Simulation summary

r²SCAN run on Ca2Ni4GaSi3 (P-4m2) finished: bulk elastic modulus = 116 GPa
GGA-PBEsol run on MoVNb2 (#216) finished: bulk elastic modulus = 207 GPa
r²SCAN+rVV10 run on Ba12Pd5Pt (C2/m) finished: bulk elastic modulus = 14 GPa
r²SCAN+rVV10 run on Sr3Sb4 (#43) finished: bulk elastic modulus = 34 GPa
r²SCAN+rVV10 run on Sn2SeS (#31) finished: bulk elastic modulus = 31 GPa
r²SCAN run on Ga7Co2Mg3 (#15) finished: bulk elastic modulus = 84 GPa
r²SCAN run on Pb4Na15 (#220) finished: bulk elastic modulus = 15 GPa
r²SCAN run on MoNb4Hf (#51) finished: bulk elastic modulus = 168 GPa
r²SCAN+U run on Ti3O5 (P2/c) finished: bulk elastic modulus = 193 GPa
r²SCAN+rVV10 run on RuPr6Br10 (#2) finished: bulk elastic modulus = 19 GPa
r²SCAN+U run on VYF7 (#14) finished: bulk elastic modulus = 54 GPa
r²SCAN run on TiSc2As3 (#139) finished: bulk elastic modulus = 99 GPa
GGA-PBEsol run on Pd3Eu2 (#71) finished: bulk elastic modulus = 86 GPa
r²SCAN run on Ir2Rh3Sr2B4 (#69) finished: bulk elastic modulus = 173 GPa
r²SCAN run on BeZnSi2P4 (I-4) finished: bulk elastic modulus = 97 GPa
r²SCAN run on Y2Co2Zn3 (C2/m) finished: bulk elastic modulus = 89 GPa